Q: What does HSE06 give for MnRh2Ga (Fm-3m) (+0.75% uniaxial strain along [001])?
A: The computed electronic band gap is 0.00 eV.

Q: What does r2SCAN give for La5CoAl2 (Pbam, orthorhombic)?
A: The average Bader charge of La is 0.96 e, the average Bader charge of Co is -1.72 e and the average Bader charge of Al is -1.54 e.